Computed values

AgI$_2$Na in #166, element: Ag | r²SCAN+rVV10, harmonic | single-axis r.m.s. atomic displacement √⟨u²⟩ of Ag at T = 298 K (r2SCAN meta-GGA): 0.193 angstrom
Bi$_2$SSe$_2$ in #166 | HSE06 + SOC | intrinsic S at T = 300 K (DOS scattering model): -143 μV K⁻¹ | intrinsic S at T = 600 K (DOS scattering model): -117 μV K⁻¹ | intrinsic S at T = 900 K (DOS scattering model): -101 μV K⁻¹
C$_2$Cl$_6$Zn in #14, at 2 GPa | HSE06+BSE | binding energy of the lowest Q = 0 exciton: 1.459 eV | lowest optically allowed excitonic transition energy: 3.362 eV | BSE refractive index at 589 nm: 1.903
Cu$_4$Te$_4$Ti(101) in #121, terminated by a half layer of Cu over Te | r²SCAN | surface formation energy: 0.45 J/m^2
BiInSe3 in R3m, Mg on In's site | r²SCAN+rVV10 with HSE06 band edges | acceptor ionization energy (0/−): 0.01 eV | (0/−) thermodynamic transition level below the conduction band edge: 1.21 eV
PdSe2 in P21/c, O on Se's site, in the growth that favours it most | r²SCAN+rVV10 with HSE06 band edges | defect formation energy at the valence band maximum (q = 0): 1.06 eV | defect formation energy at the valence band maximum (q = -1): 2.29 eV | defect formation energy at the valence band maximum (q = -2): 3.57 eV
Co$_3$CsK$_2$Se$_6$ in #12 | r²SCAN | highest Γ-point phonon frequency of the simulation cell: 274.6 cm⁻¹ | formation energy referenced to the R$\bar{3}$m phases of KCoSe$_2$ and CsCoSe$_2$: 11.87 meV per atom
Hf3Ti2C2N3 in Imm2, neutral Hf vacancy (site 3 of 3), 50-atom cell | r²SCAN | average outward relaxation of the first-neighbor shell around the defect: 0.069 angstrom | largest displacement magnitude among host-lattice atoms: 0.166 angstrom
Fe$_2$K$_2$Na$_4$O$_5$ in #136 | r²SCAN+U | ⟨q$_{Bader}$⟩(K): 0.78 e | ⟨q$_{Bader}$⟩(Na): 0.85 e | ⟨q$_{Bader}$⟩(Fe): 1.10 e | ⟨q$_{Bader}$⟩(O): -1.44 e
CaCoRuSi$_2$ in #119 | r²SCAN | silicon electric field gradient (V$_{zz}$): 2.69 ×10²¹ V/m² | (V$_{xx}$ − V$_{yy}$)/V$_{zz}$ at the Si site: 0.82
Mg$_2$N$_3$V in #36 | r²SCAN | magnitude of the V quadrupole coupling constant: 5.14 MHz | frequency of the uppermost V NQR line: 1.05 MHz
Al$_3$CuTi$_2$ in #166, +2.25% biaxial strain in the (11-20) plane | HSE | lowest zone-center optical phonon frequency (negative if imaginary): 112.9 cm⁻¹
Mg$_6$SSe$_5$ in #189 | GGA-PBEsol | bulk modulus: 66 GPa
Ba$_3$Cu$_4$Si$_4$ in #12 | r²SCAN | R(450 nm): 33 % | R(550 nm): 44 % | R(633 nm): 53 % | R(650 nm): 53 %
Ba2Sn3O8 in C2/m | vdW-DF-cx | conduction-band effective mass: 0.37 m0
GaGe$_2$Sr in #164 | r²SCAN | R(450 nm): 51 % | R(550 nm): 47 % | R(633 nm): 48 % | R(650 nm): 49 %
Cl$_4$IrK in #15 | r²SCAN+rVV10 | E$_f$: -1.23 eV/atom
FrLiMnS$_2$ in #119 | r²SCAN+rVV10 | DOS effective mass m$_d$* of the conduction band: 2.7 m0 | electron effective density of states (Nc) at 300 K: 1.1e+20 cm⁻³ | splitting between the lowest CB and the next like-spin CB: 0.01 eV | hole effective mass m$_h$*: 1.5 m0 | m$_h$* (DOS): 1.3 m0 | effective DOS N$_v$ (T = 300 K): 3.9e+19 cm⁻³
LaBe2B2O6F in Pmn21 | r²SCAN+rVV10 | density ρ: 4.72 g/cc | energy above the convex hull of competing phases: 39 meV per atom | crystal binding energy relative to isolated atoms: 6.71 eV/atom
CrMo$_2$O$_8$Tl in #62 | r²SCAN+U and HSE06 | static relative permittivity: 10.3
zinc-blende CSi, P-H pair (P$_{\mathrm{Si}}$–H$_{\mathrm{i}}$) | HSE | total magnetic moment in charge state +2: 0 μ_B | total magnetic moment in charge state 0: 0 μ_B
TlTcH2Cl8 in C2/m | r²SCAN+rVV10 | ⟨q$_{Bader}$⟩(Tl): 1.05 e | ⟨q$_{Bader}$⟩(Tc): 1.70 e | ⟨q$_{Bader}$⟩(H): 0.39 e | ⟨q$_{Bader}$⟩(Cl): -0.44 e
Cu$_4$MgSc in #216, +1% uniaxial strain along [111] | WC | electronic density of states near the Fermi level (within about 0.2 eV): 0.530 states/eV per atom
Co$_2$PtV$_2$ in #127 | r²SCAN | V 3d projected DOS at the Fermi level (states/eV per V atom): 0.51 | Co 3d projected DOS at the Fermi level (states/eV per Co atom): 0.32 | Pt 5d projected DOS at the Fermi level (states/eV per Pt atom): 0.10